When an Au$_{\mathrm{i}}$ center in bismuth vanadium oxide (Bi$_3$VO$_7$) (space group P$\bar{1}$, #2) is calculated with the study of a defect in HSE06 (with r²SCAN's lattice and size correction), the HSE06 donor charge transition level below the conduction band minimum is 1.45 eV, the HSE06 acceptor ionisation energy of the defect, measured from the top of the valence band is 2.52 eV and the distance of the deepest charge transition level from the closer band edge, calculated with HSE06 is 1.45 eV.